r2SCAN with HSE06 band edges predicts that Ni on V's site in Sr2V2O7 (space group C2/m) (in the growth that favours it most) has a formation energy with Fermi level in mid gap of 4.43 eV.
r2SCAN+rVV10 gives a (100)-oriented surface of orthorhombic LuFeO3 (space group Pnma) (film thickness 11.0 Å) a largest spin moment on one atom of 4.053 μB.